tetragonal Zr₂ZnAl (space group No. 139)
functional: TM
near-Fermi-level density of states (DOS, window half-width ≈ 0.2 eV): 0.766 states/eV per atom
mean Fermi velocity ⟨vF⟩: 3.796 10⁵ m/s

orthorhombic TiAuB (space group No. 63)
functional: r2SCAN meta-GGA
single-crystal elastic constant C44: 144 GPa
single-crystal elastic constant C55: 170 GPa
single-crystal elastic constant C66: 151 GPa

triclinic VO₂F (space group No. 1)
functional: r2SCAN meta-GGA
electron density-of-states effective mass: 5.9 m_0
effective conduction band density of states (300 K): 3.6e+20 cm^-3
CB1–CB2 separation: 0.56 eV
hole effective mass: 4.2 m_0
density of states effective mass of holes: 6.3 m_0
Nv at 300 K: 3.9e+20 cm^-3

monoclinic As₄S₃ (space group No. 11)
functional: r2SCAN meta-GGA
clamped-ion permittivity ε∞ computed with the r2SCAN functional: 5.50

La15GdO24 (space group C2), (001) surface, ending in LaO3 over 2 La, from the bulk band edges
functional: HSE06 hybrid DFT
E_vac − E_CBM: 0.12 eV

Sb4Se3S3 (space group Pmc21), neutral S vacancy, site 2b at 0.5 0.45 0.27, S-rich
functional: r2SCAN+rVV10
ΔEf without atomic relaxation: 2.14 eV
change in total magnetization: 0.0 μ_B

tetragonal In₄GeTe₄ (space group No. 82)
functional: r2SCAN+rVV10
V/N: 34.1 Å³ per atom

monoclinic Ag₃RhCl₆ (space group No. 14)
functional: HSE06 hybrid DFT
calculated Eg: 2.52 eV

monoclinic YIn₃S₆ (space group No. 11), valence-band holes
functional: HSE06 with spin–orbit coupling
largest ratio of power factor to scattering time at 300 K: 9.8 ×10¹⁰ W/(m K² s)
largest ratio of power factor to scattering time at 600 K: 15 ×10¹⁰ W/(m K² s)
largest ratio of power factor to scattering time at 900 K: 17 ×10¹⁰ W/(m K² s)

monoclinic Na₃Pa₂NpN₆ (space group No. 12)
functional: r2SCAN meta-GGA
shortest Np–N bond length: 2.23 Å
shortest Pa–N bond length: 2.27 Å
shortest Na–N bond length: 2.66 Å

BaSr4Ca5 (space group P4/mmm)
functional: r2SCAN meta-GGA
cohesion energy: 1.94 eV atom⁻¹
crystallographic density Dx: 2.26 g/cm3

monoclinic Hf₂TiPd₂Ni₂Sb₄ (space group No. 6)
functional: BLYP
remark: doubtful: it includes the strain energy of another functional's geometry
ΔHf: -0.33 eV atom⁻¹